When Ca2Rh4SnGe3 [P-4m2, #115] is calculated with DFT (r2SCAN), the density of states at the Fermi energy is 0.46 per eV per atom.

When UZr4N5 [I4/m, #87] is calculated with DFT (r2SCAN), the density of states at the Fermi energy is 0.39 per eV per atom.

We ran DFT (r2SCAN) on YTaB4 [P6/mmm, #191] and found that its density of states at the Fermi energy is 0.15 per eV per atom.

We ran DFT (r2SCAN) on Sr2LaCu4O8 [Cmmm, #65] and found that its density of states at the Fermi energy is 0.15 per eV per atom.

We ran DFT (r2SCAN) on Ca2AuGa3 [Fmmm, #69] and found that its density of states at the Fermi energy is 0.41 per eV per atom.

When BaNi4Au8 [I4/mmm, #139] is calculated with DFT (r2SCAN), the density of states at the Fermi energy is 0.54 per eV per atom.

When TaNiRhCu [I-4m2, #119] is calculated with DFT (r2SCAN), the density of states at the Fermi energy is 0.44 per eV per atom.

We ran DFT (r2SCAN) on MgIr5 [R32, #155] and found that its density of states at the Fermi energy is 1.17 per eV per atom.

We ran DFT (r2SCAN) on Ta3VW6 [P21/m] and found that its density of states at the Fermi energy is 0.50 per eV per atom.

When Ta4VSi3 [I4/mcm] is calculated with DFT (r2SCAN), the density of states at the Fermi energy is 0.42 per eV per atom.

We ran DFT (r2SCAN) on Ti2Fe3 [I4/mmm, #139] and found that its density of states at the Fermi energy is 0.65 per eV per atom.

We ran DFT (r2SCAN) on YSc3Ag2 [Pmc2_1, #26] and found that its density of states at the Fermi energy is 0.71 per eV per atom.

We ran r2SCAN+rVV10 on ordered Zr0.25Ti0.75Se2 [R-3m, #166] and found that its density of states at the Fermi energy is 0.094 per eV per atom.

When Ti2NiIr2CuGa2 [P-4m2, #115] is calculated with DFT (r2SCAN), the density of states at the Fermi energy is 0.43 per eV per atom.

We ran DFT (r2SCAN) on Sr2Pd3GaSi4 [P-4m2, #115] and found that its density of states at the Fermi energy is 0.35 per eV per atom.

When Sc3IrSi3 [C2/m] is calculated with DFT (r2SCAN), the density of states at the Fermi energy is 0.45 per eV per atom.